Computed values

We ran r²SCAN+rVV10 on W₃Ge in I4/mmm and found that its magnetic moment is 0.0 Bohr magnetons per atom.